r2SCAN+rVV10 gives Sn6SbTe3S2 (space group C2/m) a field gradient Vzz (Sb) of -7.47 ×10²¹ V/m², a field gradient's asymmetry (Sb) of 0.67, a quadrupole coupling size (Sb) of 98.0 MHz, a highest NQR line (Sb) of 27.4 MHz, a field gradient Vzz (S) of -0.99 ×10²¹ V/m² and a field gradient's asymmetry (S) of 0.84.
r2SCAN+rVV10 gives KInZrCl6 (space group P-31c) a field gradient Vzz (Cl) of 6.28 ×10²¹ V/m², a field gradient's asymmetry (Cl) of 0.36, a quadrupole coupling size (Cl) of 12.4 MHz and a highest NQR line (Cl) of 6.34 MHz.
r2SCAN meta-GGA gives Mg6NiPt5 (space group Cmmm) a field gradient Vzz (Ni) of 1.38 ×10²¹ V/m², a field gradient's asymmetry (Ni) of 0.14, a quadrupole coupling size (Ni) of 5.41 MHz and a highest NQR line (Ni) of 2.72 MHz.
r2SCAN meta-GGA gives Lu2MoO6 (space group I4_1/acd) a field gradient Vzz (Lu) of 13.9 ×10²¹ V/m², a field gradient's asymmetry (Lu) of 0.50, a quadrupole coupling size (Lu) of 1175 MHz, a highest NQR line (Lu) of 245 MHz, a field gradient Vzz (Mo) of -12.8 ×10²¹ V/m² and a field gradient's asymmetry (Mo) of 0.00.
r2SCAN+rVV10 predicts that Y8Sn3GeTe4 (space group R-3m) has a field gradient Vzz (Sn) of 1.96 ×10²¹ V/m², a field gradient's asymmetry (Sn) of 0.58, a field gradient Vzz (Ge) of 1.08 ×10²¹ V/m², a field gradient's asymmetry (Ge) of 0.00, a quadrupole coupling size (Ge) of 5.11 MHz and a highest NQR line (Ge) of 0.851 MHz.
r2SCAN meta-GGA predicts that BaNiIn4 (space group Pmma) has a field gradient Vzz (Ba) of -4.69 ×10²¹ V/m², a field gradient's asymmetry (Ba) of 0.43, a quadrupole coupling size (Ba) of 26.8 MHz and a highest NQR line (Ba) of 13.8 MHz.
r2SCAN+U gives magnesioferrite (MgFe2O4) a field gradient Vzz (O) of -0.66 ×10²¹ V/m², a field gradient's asymmetry (O) of 0.48, a quadrupole coupling size (O) of 0.410 MHz and a highest NQR line (O) of 0.118 MHz.
r2SCAN meta-GGA gives AcBrF2 (space group Cmcm) a field gradient Vzz (F) of -2.35 ×10²¹ V/m² and a field gradient's asymmetry (F) of 0.16.
r2SCAN meta-GGA gives BaLaAgO3 (space group P2_1/m) a field gradient Vzz (Ag) of -22.2 ×10²¹ V/m², a field gradient's asymmetry (Ag) of 0.02, a field gradient Vzz (Ba) of 20.2 ×10²¹ V/m², a field gradient's asymmetry (Ba) of 0.62, a quadrupole coupling size (Ba) of 115 MHz and a highest NQR line (Ba) of 61.3 MHz.
r2SCAN meta-GGA gives Sc5TiNi6 (space group Immm) a field gradient Vzz (Ti) of -0.52 ×10²¹ V/m², a field gradient's asymmetry (Ti) of 0.53, a quadrupole coupling size (Ti) of 3.10 MHz and a highest NQR line (Ti) of 0.645 MHz.
r2SCAN meta-GGA gives TiNbWZn (space group P4mm) a field gradient Vzz (Ti) of 0.69 ×10²¹ V/m², a field gradient's asymmetry (Ti) of 0.00, a quadrupole coupling size (Ti) of 4.15 MHz, a highest NQR line (Ti) of 0.889 MHz, a field gradient Vzz (Nb) of 4.24 ×10²¹ V/m² and a field gradient's asymmetry (Nb) of 0.00.
r2SCAN+rVV10 predicts that Rb2Hg3Br8 (space group C2/m) has a field gradient Vzz (Rb) of 1.14 ×10²¹ V/m², a field gradient's asymmetry (Rb) of 0.63, a quadrupole coupling size (Rb) of 3.69 MHz and a highest NQR line (Rb) of 1.96 MHz.